Task: estimate the DFT-r2SCAN result for the iron tin fluoride FeSnF6 (R-3) (remark: other calculations of this phase find no net moment).
Answer: net magnetic moment per f.u. 4.00 μB

Task: estimate the r²SCAN+rVV10 result for the indium aluminum nitride In4Al3N7 (P3).
Answer: net magnetic moment per f.u. 0.00 μB

Q: What does DFT-HSE06 give for ZrCo2As2 (I4/mmm) (remark: another spin order may be lower)?
A: The net magnetic moment per f.u. is 1.72 μB.

Q: What does DFT-r2SCAN give for the Y-Au-Pb compound Y2Au2Pb (P4_2/mnm)?
A: The net magnetic moment per f.u. is 0.00 μB.